Simulation summary

PtSe2 on WS2 by r2SCAN+rVV10 with HSE06 band edges (remark: this method failed a lab check: barrier for holes) => valence-band edge of WS2 above that of PtSe2 0.006 eV
Hf0.4La0.36Zr0.24O1.213N0.404 glass by r2SCAN+rVV10 (remark: a learned potential made the glass) => mass density ρm 7.29 g/cm3
AlNi5Sc2B2 in P4/mbm, tetragonal by r2SCAN => avg. Bader vol. (Sc) 9.7 Å3, avg. Bader vol. (Ni) 14.1 Å3, avg. Bader vol. (Al) 8.2 Å3, avg. Bader vol. (B) 8.6 Å3
Au4Ba7O in C2/m, monoclinic by r2SCAN => PDOS(EF) of barium 5d orbitals per eV per atom of Ba 0.85, PDOS(EF) of gold 5d orbitals per eV per atom of Au 0.028, PDOS(EF) of oxygen 2p orbitals per eV per atom of O 0.051
pyrargyrite silver thioantimonite in R3c, rhombohedral by r2SCAN+rVV10 => ΔE(VB1–VB2) 1.21 eV
SnLa2Se5 in Pbam, orthorhombic by r2SCAN-L (remark: doubtful: it includes the strain energy of another functional's geometry) => formation energy from the elements -1.58 eV atom⁻¹
Ru3Hf3GeSi2 in P-62m, hexagonal by r2SCAN => C11 355 GPa, C12 129 GPa, C13 156 GPa, C33 298 GPa, C44 126 GPa
type-I clathrate silicon in Pm-3n, cubic, absolute temperature 600 K by r2SCAN => 3rd-order/2nd-order force ratio in percent for thermal displacements with classical statistics 21, four-phonon percentage of the total scattering rate of heat-carrying phonons 10, off-diagonal contribution to lattice thermal conductivity in percent 2
VNbF6 in I4/mmm, tetragonal, under uniaxial strain of +0.5% in the [110] direction by LDA => mean density of states in a window of roughly ±0.4 eV centred on EF 0.559 states/eV per atom, highest spin magnetic moment among all atomic sites 2.213 μ_B
Ga2InSb3 in Cc, monoclinic, p-type conduction by r2SCAN with spin–orbit coupling (remark: The undoped crystal's own electrons and holes change the coefficient by 10 μV/K or more up to 10¹⁸ per cm³ at 300 K, up to 10¹⁹ at 600 K and up to 10¹⁹ at 900 K, and the second set's often at heavier doping and lower temperature too. Those values, of which some even have their sign reversed, hang on the gap, and on giving electrons and holes the same relaxation time. r2SCAN usually makes a gap too narrow. HSE06 gives these bands a gap of 0.40 eV) => thermopower S with 1e+18 carriers/cm³ at 900 K -112 μV K⁻¹, thermopower S with 1e+19 carriers/cm³ at 900 K 152 μV K⁻¹, thermopower S with 1e+20 carriers/cm³ at 900 K 172 μV K⁻¹
Zn2AuCa2 in Immm, orthorhombic by PET-OMat-S (machine-learned potential) => formation energy from the elements -0.48 eV atom⁻¹
RhNiSr2O5 in Cc, monoclinic by r2SCAN+U => net spin moment 0.00 μB per atom
Sc3Lu2S6 in C2/m, monoclinic by r2SCAN => average Bader charge of Lu 1.85 e, average Bader charge of Sc 1.71 e, average Bader charge of S -1.47 e
TlPbCo2Br8 in R-3 by r2SCAN => energy width of the spin-wave spectrum 14 meV
CoIrF6 in R-3 by r2SCAN+U => highest phonon frequency ω_max 638 1/cm, highest zone-centre LO frequency 633 1/cm, phonon band center 299 1/cm, Debye temperature from the first moment of the phonon density of states 574 K, largest gap in the vibrational density of states (VDOS) 111 1/cm, zero-point vibrational energy (ZPVE) 55.6 meV per atom
Cs2DyLuS4 in P-3m1 by r2SCAN+rVV10 => m*_DOS (electrons) 1.1 m_0, effective density of states in the conduction band at room temperature 3e+19 cm⁻³, splitting between the lowest and second-lowest conduction bands 0.38 eV, effective mass of holes 1.1 m_0, valence-band density-of-states effective mass 2.6 m_0, hole effective density of states (Nv) at room temperature 1e+20 cm⁻³
dihafnium nitride in I41/amd, tetragonal by r2SCAN => bare conduction-electron plasma energy Ep 3.67 eV, unscreened plasma energy (minimum over polarisation directions) 3.46 eV, lowest bulk plasmon energy 8.93 eV, −ε1/ε2 at 633 nm 0.10, αs (opaque sample) 45 %, daylight transmission at 10 nm thickness 27 %
ZrSrAs2 in R-3m, rhombohedral by r2SCAN+rVV10 => incompressibility 75 GPa
MgLiH3 in R-3, rhombohedral, Cd_Li center, 1 out of 8 by PBEsol => substitution energy 2.92 eV
InIr2Nb2Sb in I-42d, tetragonal, absolute temperature 600 K by r2SCAN => 3rd-order/2nd-order force ratio in percent for thermal displacements with classical statistics 18, four-phonon percentage of the total scattering rate of heat-carrying phonons 7, off-diagonal contribution to lattice thermal conductivity in percent 5
Pt2Co in I4/mmm, tetragonal by r2SCAN => rigidity modulus 99 GPa, elastic modulus 261 GPa
TaInO3 in C2/m, monoclinic, p-type conduction by HSE06 with spin–orbit coupling => thermopower S with 1e+18 carriers/cm³ at room temperature 675 μV K⁻¹, thermopower S with 1e+19 carriers/cm³ at room temperature 477 μV K⁻¹, thermopower S with 1e+20 carriers/cm³ at room temperature 282 μV K⁻¹, thermopower S with 1e+21 carriers/cm³ at room temperature 102 μV K⁻¹
Ga7Ag2LaCa2 in R-3m, rhombohedral, in the unit cell of Ca2LaAg2Al7 by rVV10 => mean density of states in a window of roughly ±0.4 eV centred on EF 0.397 states/eV per atom
Mg2Si2AsP3 in C2, monoclinic, (101) surface plane by r2SCAN => surface energy per unit area 0.87 J/m^2